Computed values

With r²SCAN, we obtain for Na1 O3 Rb1 Sn1 in #15 a conduction-band effective mass of 0.41 mₑ.